First-principles data

Task: estimate the DFT (r2SCAN) result for Ir5RhTa6 (No. 71).
Answer: average Bader charge of Ta 1.27 e, average Bader charge of Rh -0.92 e and average Bader charge of Ir -1.34 e

Q: What does DFT (r2SCAN) give for In3NbZr4 (No. 140)?
A: The average Bader charge of Zr is 1.02 e, the average Bader charge of Nb is 0.17 e and the average Bader charge of In is -1.41 e.